Computed values

compound, symmetry, method, remark, result
HgZn7S8, Pm, DFT (PBE), -, unit cell volume (16 atoms) 335.5 Å³
InBi, Fm-3m, HSE06 hybrid DFT, -, unit cell volume 243.4 Å³; number of formula units Z 4; volume per atom 30.43 Å³
orthorhombic In2STe2, "Imm2, #44", r2SCAN meta-GGA, -, unit cell volume (Z = 2) 340.2 Å³
monoclinic Pb3Mg2Sn3S8, "Cm, #8", PET-MAD-S 1.6 (machine-learned potential), doubtful: it relaxed to a cell whose proportions differ from the given one's by over 8%, unit cell volume (Z = 2) 769.9 Å³
InGaScAlSe6, R3, DFT (PBEsol), -, unit cell volume (hexagonal axes) 678.1 Å³; number of formula units Z 3
rock-salt PbTe, -, rev-vdW-DF2, -, unit cell volume (Z = 4) 276.6 Å³
B2 NiMn, "Pm-3m, #221", MACE-MPA-0 (machine-learned potential), -, unit cell volume (Z = 1) 25.26 Å³
Cs2RbYCl6, Pmmn, r²SCAN+rVV10, -, unit cell volume 740.8 Å³; number of formula units Z 2
orthorhombic K2NaLiZn2Se4, "C222, #21", r²SCAN+SOC, -, unit cell volume (20 atoms) 490.7 Å³
tetragonal YBi2O4Cl, "P4/mmm, #123", r²SCAN+U, -, unit cell volume 133.8 Å³; number of formula units Z 1
orthorhombic BiSbCl8, "Pnma, #62", rev-vdW-DF2, -, unit cell volume (Z = 4) 1184 Å³
cubic Ba2ZnIrO6, "Fm-3m, #225", r2SCAN meta-GGA, -, unit cell volume 530.4 Å³; number of atoms in the cell 40; volume per atom 13.26 Å³
orthorhombic Mg2NbN3, "Cmme, #67", r2SCAN meta-GGA, -, unit cell volume 311.3 Å³; number of formula units Z 4; volume per atom 12.97 Å³
ScRh2Al, P4/mmm, r2SCAN meta-GGA, -, unit cell volume (4 atoms) 59.36 Å³; volume per atom 14.84 Å³
tetragonal BaPbHfZrO6, "I-4, #82", DFT (PBEsol), -, unit cell volume 283.5 Å³; number of formula units Z 2
1T-HfSe2, P-3m1, PET-MAD-S 1.6+D3(BJ) (machine-learned potential), -, unit cell volume 75.27 Å³; number of formula units Z 1